* ordered Mg₀.₅Hg₀.₅S (I-42d, tetragonal): DFT (r2SCAN) unit-cell volume (16 atoms) 387.7 Å³, volume per atom 24.23 Å³
* AgCl₂Cu (P4/mmm, tetragonal): PET-OMat-S (machine-learned potential) unit-cell volume (4 atoms) 78.36 Å³
* Al₃CoCu (P3m1, trigonal): DFT (r2SCAN) unit-cell volume 69.32 Å³, number of formula units Z 1
* V4PdZn (P4/mmm): DFT (r2SCAN) unit-cell volume (Z = 1) 81.77 Å³
* Lu₂NiZn (Amm2, orthorhombic): rev-vdW-DF2 unit-cell volume 158.1 Å³, number of atoms in the cell 8, volume per atom 19.76 Å³
* tetragonal OSn: r2SCAN+D3(BJ) unit-cell volume (Z = 2) 68.86 Å³
* GaN₃Sc₂ (P-3m1, trigonal): SevenNet-0 (machine-learned potential) unit-cell volume (6 atoms) 64.97 Å³, volume per atom 10.83 Å³
* Ba2RhPtGe (P4/nmm): DFT (r2SCAN) unit-cell volume (Z = 2) 288.7 Å³
* YSAG (Al₃O₁₂Sc₂Y₃): DFT-PBEsol unit-cell volume 1856 Å³, number of atoms in the cell 160
* Be4Si3CN8 (C2): DFT-PBEsol unit-cell volume (Z = 2) 249.4 Å³, volume per atom 7.794 Å³
* Ba₃HfO₅ (I4/mcm, tetragonal): SevenNet-0 (machine-learned potential) unit-cell volume (36 atoms) 699.4 Å³
* Ge₂LiN₃ (Cmc2₁, orthorhombic): DFT (r2SCAN) unit-cell volume (24 atoms) 265.4 Å³
* Sc3PTe2 (I4/mmm): DFT (r2SCAN) unit-cell volume 282.3 Å³, number of atoms in the cell 12, volume per atom 23.52 Å³
* HfMgN₂ (Fdd2, orthorhombic): DFT-PBEsol (remark: doubtful: it relaxed to a cell whose proportions differ from the given one's by over 8%) unit-cell volume (Z = 8) 444.8 Å³
* Ag₂Pd₅Se (I4mm, tetragonal): DFT-PBEsol unit-cell volume 250.9 Å³, number of formula units Z 2, volume per atom 15.68 Å³
* PtS₈SnV₂ (P3m1, trigonal): r2SCAN+rVV10 unit-cell volume 233.5 Å³, number of atoms in the cell 12
* AsBa₂Sb (Cm, monoclinic): DFT (r2SCAN) unit-cell volume 296.8 Å³, number of formula units Z 2
* PNO (P32): r2SCAN+D4 unit-cell volume (9 atoms) 99.10 Å³
* diamond-cubic Ge: DFT-PBEsol unit-cell volume (8 atoms) 183.2 Å³, volume per atom 22.90 Å³
* hexagonal Sb₂Te: DFT (LDA) unit-cell volume 272.2 Å³, number of atoms in the cell 9, volume per atom 30.25 Å³
* Ni₂Pd₃Pt₃ (Immm, orthorhombic): DFT (r2SCAN) unit-cell volume (16 atoms) 225.1 Å³
* AlPtSi (F-43m, cubic): PET-MAD-S 1.6 (machine-learned potential) unit-cell volume (Z = 4) 196.7 Å³
* CdHgSSe (R3m, rhombohedral): PET-MAD-S 1.6 (machine-learned potential) unit-cell volume (hexagonal axes) 330.1 Å³, number of atoms in the cell 12
* Al₂GaIn₂P₅ (R3m, rhombohedral): HISS unit-cell volume (hexagonal axes) 664.2 Å³, number of atoms in the cell 30
* GeNiPtSi (P2₁/m, monoclinic): MACE-MPA-0 (machine-learned potential) unit-cell volume 116.5 Å³, number of formula units Z 2
* As₂Bi₃Ca₃PS₃ (Cm, monoclinic): r2SCAN+D3(BJ) unit-cell volume (Z = 2) 600.7 Å³, volume per atom 25.03 Å³
* PtN2 (Pa-3): MS-PBEl unit-cell volume (Z = 4) 112.0 Å³, volume per atom 9.335 Å³
* Cd₂Hg₂Mg₂S₅Te (C2, monoclinic): hybrid DFT (HSE06) unit-cell volume (24 atoms) 628.7 Å³, volume per atom 26.19 Å³
* LaYBiTe (Cm): PET-MAD-S 1.6 (machine-learned potential) unit-cell volume (8 atoms) 263.5 Å³
* In4P2AsSb (P-42m): DFT (LDA) unit-cell volume (8 atoms) 221.4 Å³, volume per atom 27.67 Å³
* Ti2S (P-3m1): PET-OMAD-S (machine-learned potential) unit-cell volume (3 atoms) 46.72 Å³, volume per atom 15.57 Å³
* Ca4MgS5 (Immm): SevenNet-0 (machine-learned potential) unit-cell volume (Z = 2) 445.9 Å³